an optimally tuned hybrid (PBE-based) gives defect chalcopyrite zinc gallium sulfide a SR exact-exchange weight from optimal tuning of 29.2 % and a spread of the WF selected for tuning of 2.02 Å².